Calculations on cubic CdO [#225] with PET-OMAD-S (machine-learned potential) yield a conventional cell volume (Z = 4) of 103.7 Å³.